DFT results

With r2SCAN meta-GGA, we obtain for Tb4FeGa12 (space group Im-3m) a non-4f contribution to the total magnetic moment of 1.94 μB per formula unit, a magnetization excluding 4f moments of 0.072 T and a Fermi-level spin polarization in percent (4f moments excluded) of -35.
Calculations on PrNiO<sub>3</sub> perovskite (space group Pnma) with r²SCAN+U (remark: 4f levels left out) yield a non-4f contribution to the total magnetic moment of 1 μB per formula unit, a magnetization excluding 4f moments of 0.21 T and a Fermi-level spin polarization in percent (4f moments excluded) of 100.
With r2SCAN meta-GGA, we obtain for Er<sub>2</sub>Mg (space group I4/mmm) a non-4f contribution to the total magnetic moment of 1.06 μB per formula unit, a magnetization excluding 4f moments of 0.15 T and a Fermi-level spin polarization in percent (4f moments excluded) of -15.
With r2SCAN meta-GGA, we obtain for Na2Tm2US6 (space group #12) a non-4f contribution to the total magnetic moment of 0.00 μB per formula unit.
With r2SCAN meta-GGA, we obtain for NdFe12B6 (space group #166) a non-4f contribution to the total magnetic moment of 25.81 μB per formula unit, a magnetization excluding 4f moments of 1.49 T and a Fermi-level spin polarization in percent (4f moments excluded) of -30.
Calculations on BaNdCuO<sub>2</sub>(BO<sub>3</sub>) (space group P4bm) with r2SCAN meta-GGA yield a non-4f contribution to the total magnetic moment of 0.00 μB per formula unit.
Calculations on DyZrSb (space group I4/mmm) with r²SCAN+rVV10 yield a non-4f contribution to the total magnetic moment of 0.00 μB per formula unit.
Calculations on TmFe6Ga6 (space group #71) with r2SCAN meta-GGA yield a non-4f contribution to the total magnetic moment of 13.04 μB per formula unit, a magnetization excluding 4f moments of 0.83 T and a Fermi-level spin polarization in percent (4f moments excluded) of 51.
With r2SCAN meta-GGA, we obtain for HoTiSi (space group P4/nmm) a non-4f contribution to the total magnetic moment of 0.48 μB per formula unit, a magnetization excluding 4f moments of 0.092 T and a Fermi-level spin polarization in percent (4f moments excluded) of -29.